Computed values

With DFT (r2SCAN), we obtain for Ca3La2Au2 [C2/m] a plasma frequency of 1.80 eV, a rms Fermi velocity of 2.38 ×10⁵ m/s, a resistivity times mean free path of 40.0 ×10⁻¹⁶ Ω m², a lowest plasma frequency of 1.48 eV, a highest plasma frequency of 2.27 eV and a resistivity times mean free path along best axis of 26.8 ×10⁻¹⁶ Ω m².
With DFT (r2SCAN), we obtain for orthorhombic MnFe14Ga [Cmmm, No. 65] a plasma frequency of 4.55 eV, a rms Fermi velocity of 3.59 ×10⁵ m/s, a resistivity times mean free path of 11.6 ×10⁻¹⁶ Ω m², a lowest plasma frequency of 4.38 eV, a highest plasma frequency of 4.83 eV and a resistivity times mean free path along best axis of 9.26 ×10⁻¹⁶ Ω m².
With DFT (r2SCAN), we obtain for orthorhombic Sr3Rh4Si4 [Immm, No. 71] a plasma frequency of 3.24 eV, a rms Fermi velocity of 5.01 ×10⁵ m/s, a resistivity times mean free path of 25.5 ×10⁻¹⁶ Ω m², a lowest plasma frequency of 1.85 eV, a highest plasma frequency of 4.34 eV and a resistivity times mean free path along best axis of 15.5 ×10⁻¹⁶ Ω m².
With DFT (r2SCAN), we obtain for orthorhombic Sc3Ir4Si4 [Immm, No. 71] a plasma frequency of 3.01 eV, a rms Fermi velocity of 3.89 ×10⁵ m/s, a resistivity times mean free path of 22.7 ×10⁻¹⁶ Ω m², a lowest plasma frequency of 2.37 eV, a highest plasma frequency of 3.77 eV and a resistivity times mean free path along best axis of 14.4 ×10⁻¹⁶ Ω m².
With DFT (r2SCAN), we obtain for tetragonal Ti2Ni2Ga [P4/mbm, No. 127] a plasma frequency of 3.67 eV, a rms Fermi velocity of 3.65 ×10⁵ m/s, a resistivity times mean free path of 14.1 ×10⁻¹⁶ Ω m², a lowest plasma frequency of 2.29 eV, a highest plasma frequency of 5.48 eV and a resistivity times mean free path along best axis of 6.84 ×10⁻¹⁶ Ω m².
With DFT (r2SCAN), we obtain for Ca2InSi2 [P4/mbm] a plasma frequency of 3.82 eV, a rms Fermi velocity of 6.39 ×10⁵ m/s, a resistivity times mean free path of 23.2 ×10⁻¹⁶ Ω m², a lowest plasma frequency of 3.02 eV, a highest plasma frequency of 4.16 eV and a resistivity times mean free path along best axis of 22.2 ×10⁻¹⁶ Ω m².
Calculations on La2Au4Ga3Si [P-4m2] with DFT (r2SCAN) yield a plasma frequency of 4.62 eV, a rms Fermi velocity of 6.20 ×10⁵ m/s, a resistivity times mean free path of 15.0 ×10⁻¹⁶ Ω m², a lowest plasma frequency of 3.30 eV, a highest plasma frequency of 5.15 eV and a resistivity times mean free path along best axis of 12.4 ×10⁻¹⁶ Ω m².
With DFT (r2SCAN), we obtain for orthorhombic SrAg2ZnGa [Imm2, No. 44] a plasma frequency of 5.42 eV, a rms Fermi velocity of 7.98 ×10⁵ m/s, a resistivity times mean free path of 14.0 ×10⁻¹⁶ Ω m², a lowest plasma frequency of 4.29 eV, a highest plasma frequency of 5.99 eV and a resistivity times mean free path along best axis of 11.4 ×10⁻¹⁶ Ω m².
With r2SCAN+rVV10, we obtain for orthorhombic La3ScTe4 [Cmmm, No. 65] a plasma frequency of 4.34 eV, a rms Fermi velocity of 5.65 ×10⁵ m/s, a resistivity times mean free path of 15.7 ×10⁻¹⁶ Ω m², a lowest plasma frequency of 4.27 eV, a highest plasma frequency of 4.39 eV and a resistivity times mean free path along best axis of 15.3 ×10⁻¹⁶ Ω m².
Calculations on orthorhombic ScTi2N [Cmmm, No. 65] with DFT (r2SCAN) yield a plasma frequency of 3.66 eV, a rms Fermi velocity of 2.90 ×10⁵ m/s, a resistivity times mean free path of 11.8 ×10⁻¹⁶ Ω m², a lowest plasma frequency of 3.08 eV, a highest plasma frequency of 4.02 eV and a resistivity times mean free path along best axis of 10.1 ×10⁻¹⁶ Ω m².
Calculations on rhombohedral germanium arsenide (GeAs) [R-3m, No. 166] with r2SCAN+rVV10 yield a plasma frequency of 1.02 eV, a rms Fermi velocity of 4.65 ×10⁵ m/s, a resistivity times mean free path of 224 ×10⁻¹⁶ Ω m², a lowest plasma frequency of 0.86 eV, a highest plasma frequency of 1.29 eV and a resistivity times mean free path along best axis of 151 ×10⁻¹⁶ Ω m².
With DFT (r2SCAN), we obtain for monoclinic Sc2Pt2Sn [C2/c, No. 15] a plasma frequency of 2.70 eV, a rms Fermi velocity of 3.30 ×10⁵ m/s, a resistivity times mean free path of 24.3 ×10⁻¹⁶ Ω m², a lowest plasma frequency of 1.97 eV, a highest plasma frequency of 3.22 eV and a resistivity times mean free path along best axis of 18.4 ×10⁻¹⁶ Ω m².
With DFT (r2SCAN), we obtain for tetragonal WPt9Ga2 [P4/mmm, No. 123] a plasma frequency of 2.59 eV, a rms Fermi velocity of 2.77 ×10⁵ m/s, a resistivity times mean free path of 22.2 ×10⁻¹⁶ Ω m², a lowest plasma frequency of 1.79 eV, a highest plasma frequency of 2.90 eV and a resistivity times mean free path along best axis of 17.4 ×10⁻¹⁶ Ω m².
Calculations on cubic lanthanum manganite (LaMnO3) [Pm-3m, No. 221] with r2SCAN+U yield a plasma frequency of 3.43 eV, a rms Fermi velocity of 7.31 ×10⁵ m/s, a resistivity times mean free path of 32.5 ×10⁻¹⁶ Ω m² and a spin polarisation of current of 100 %.
Calculations on rhombohedral CaSc3Pd4 [R-3m, No. 166] with DFT (r2SCAN) yield a plasma frequency of 5.32 eV, a rms Fermi velocity of 6.09 ×10⁵ m/s, a resistivity times mean free path of 11.0 ×10⁻¹⁶ Ω m², a lowest plasma frequency of 4.97 eV, a highest plasma frequency of 5.49 eV and a resistivity times mean free path along best axis of 10.4 ×10⁻¹⁶ Ω m².
Calculations on orthorhombic BaSrSb3 [Pnna, No. 52] with r2SCAN+rVV10 yield a plasma frequency of 2.62 eV, a rms Fermi velocity of 5.54 ×10⁵ m/s, a resistivity times mean free path of 40.7 ×10⁻¹⁶ Ω m², a lowest plasma frequency of 1.59 eV, a highest plasma frequency of 3.02 eV and a resistivity times mean free path along best axis of 30.8 ×10⁻¹⁶ Ω m².
With r2SCAN+rVV10, we obtain for monoclinic CuZrTe2 [P21/m, No. 11] a plasma frequency of 2.15 eV, a rms Fermi velocity of 3.58 ×10⁵ m/s, a resistivity times mean free path of 40.4 ×10⁻¹⁶ Ω m², a lowest plasma frequency of 1.39 eV, a highest plasma frequency of 3.05 eV and a resistivity times mean free path along best axis of 21.3 ×10⁻¹⁶ Ω m².
Calculations on hexagonal LaAg2In [P63/mmc, No. 194] with DFT (r2SCAN) yield a plasma frequency of 4.07 eV, a rms Fermi velocity of 4.52 ×10⁵ m/s, a resistivity times mean free path of 15.1 ×10⁻¹⁶ Ω m², a lowest plasma frequency of 3.44 eV, a highest plasma frequency of 4.35 eV and a resistivity times mean free path along best axis of 13.9 ×10⁻¹⁶ Ω m².
Calculations on cubic CrMn2Zn [Fm-3m, No. 225] with DFT (r2SCAN) yield a plasma frequency of 4.73 eV, a rms Fermi velocity of 5.15 ×10⁵ m/s, a resistivity times mean free path of 13.3 ×10⁻¹⁶ Ω m² and a spin polarisation of current of 83 %.
With DFT (r2SCAN), we obtain for Y6NSe3S2 [C2/m] a plasma frequency of 3.20 eV, a rms Fermi velocity of 5.28 ×10⁵ m/s, a resistivity times mean free path of 26.6 ×10⁻¹⁶ Ω m², a lowest plasma frequency of 2.27 eV, a highest plasma frequency of 3.59 eV and a resistivity times mean free path along best axis of 22.0 ×10⁻¹⁶ Ω m².
With DFT (r2SCAN), we obtain for Y2Ir3PtGe4 [P-4m2] a plasma frequency of 3.92 eV, a rms Fermi velocity of 5.59 ×10⁵ m/s, a resistivity times mean free path of 18.4 ×10⁻¹⁶ Ω m², a lowest plasma frequency of 2.09 eV, a highest plasma frequency of 4.57 eV and a resistivity times mean free path along best axis of 13.5 ×10⁻¹⁶ Ω m².
With DFT (r2SCAN), we obtain for Ti2Co3Si [P63/mmc] a plasma frequency of 3.03 eV, a rms Fermi velocity of 2.14 ×10⁵ m/s, a resistivity times mean free path of 12.2 ×10⁻¹⁶ Ω m², a lowest plasma frequency of 2.75 eV, a highest plasma frequency of 3.52 eV and a resistivity times mean free path along best axis of 9.00 ×10⁻¹⁶ Ω m².
With DFT (r2SCAN), we obtain for tetragonal TaCoNi6 [P4/mmm, No. 123] a plasma frequency of 2.56 eV, a rms Fermi velocity of 1.96 ×10⁵ m/s, a resistivity times mean free path of 17.1 ×10⁻¹⁶ Ω m², a lowest plasma frequency of 2.34 eV, a highest plasma frequency of 2.96 eV and a resistivity times mean free path along best axis of 12.8 ×10⁻¹⁶ Ω m².
With DFT (r2SCAN), we obtain for Mg2Ag2Zn [C2/m] a plasma frequency of 7.51 eV, a rms Fermi velocity of 12.1 ×10⁵ m/s, a resistivity times mean free path of 11.0 ×10⁻¹⁶ Ω m², a lowest plasma frequency of 6.92 eV, a highest plasma frequency of 7.98 eV and a resistivity times mean free path along best axis of 9.73 ×10⁻¹⁶ Ω m².
Calculations on trigonal ordered Ta0.5Nb1.5GaB [P3m1, No. 156] with DFT (r2SCAN) yield a plasma frequency of 3.45 eV, a rms Fermi velocity of 5.49 ×10⁵ m/s, a resistivity times mean free path of 24.1 ×10⁻¹⁶ Ω m², a lowest plasma frequency of 3.40 eV, a highest plasma frequency of 3.55 eV and a resistivity times mean free path along best axis of 21.2 ×10⁻¹⁶ Ω m².
With DFT (r2SCAN), we obtain for monoclinic YSc5Se6 [C2/m, No. 12] a plasma frequency of 5.05 eV, a rms Fermi velocity of 5.92 ×10⁵ m/s, a resistivity times mean free path of 12.0 ×10⁻¹⁶ Ω m², a lowest plasma frequency of 4.68 eV, a highest plasma frequency of 5.26 eV and a resistivity times mean free path along best axis of 11.2 ×10⁻¹⁶ Ω m².
With DFT (r2SCAN), we obtain for rhombohedral Ta2CrAl3 [R-3m, No. 166] a plasma frequency of 2.56 eV, a rms Fermi velocity of 2.80 ×10⁵ m/s, a resistivity times mean free path of 22.6 ×10⁻¹⁶ Ω m², a lowest plasma frequency of 2.40 eV, a highest plasma frequency of 2.85 eV and a resistivity times mean free path along best axis of 19.7 ×10⁻¹⁶ Ω m².
With DFT (r2SCAN), we obtain for Nb5Ga [Cmmm] a plasma frequency of 4.59 eV, a rms Fermi velocity of 4.02 ×10⁵ m/s, a resistivity times mean free path of 10.2 ×10⁻¹⁶ Ω m², a lowest plasma frequency of 3.70 eV, a highest plasma frequency of 5.71 eV and a resistivity times mean free path along best axis of 6.81 ×10⁻¹⁶ Ω m².
Calculations on PtAuSb [C2/m] with DFT (r2SCAN) yield a plasma frequency of 5.80 eV, a rms Fermi velocity of 8.14 ×10⁵ m/s, a resistivity times mean free path of 12.7 ×10⁻¹⁶ Ω m², a lowest plasma frequency of 5.16 eV, a highest plasma frequency of 6.48 eV and a resistivity times mean free path along best axis of 10.5 ×10⁻¹⁶ Ω m².
With DFT (r2SCAN), we obtain for hexagonal LaHg2 [P6/mmm, No. 191] a plasma frequency of 4.67 eV, a rms Fermi velocity of 5.65 ×10⁵ m/s, a resistivity times mean free path of 13.6 ×10⁻¹⁶ Ω m², a lowest plasma frequency of 3.98 eV, a highest plasma frequency of 5.80 eV and a resistivity times mean free path along best axis of 8.53 ×10⁻¹⁶ Ω m².
Calculations on monoclinic Yb2W2C3 [C2/m, No. 12] with DFT (r2SCAN) yield a plasma frequency of 2.41 eV, a rms Fermi velocity of 1.72 ×10⁵ m/s, a resistivity times mean free path of 22.3 ×10⁻¹⁶ Ω m², a lowest plasma frequency of 1.81 eV, a highest plasma frequency of 3.11 eV and a resistivity times mean free path along best axis of 14.4 ×10⁻¹⁶ Ω m².
Calculations on orthorhombic BaLaCuSi3 [Fmmm, No. 69] with DFT (r2SCAN) yield a plasma frequency of 2.30 eV, a rms Fermi velocity of 3.29 ×10⁵ m/s, a resistivity times mean free path of 32.5 ×10⁻¹⁶ Ω m², a lowest plasma frequency of 1.80 eV, a highest plasma frequency of 2.63 eV and a resistivity times mean free path along best axis of 24.7 ×10⁻¹⁶ Ω m².